DFT results

crystal  space group  functional  Sommerfeld parameter γ [mJ/(mol K²)]
MoSi5C6  P3m1, #156  PBEsol+DMFT  4.08